We ran PET-OMAD-S (machine-learned potential) on RuMoHf2 (No. 123) and found that its S_298.15 is 151.04 J/(mol K).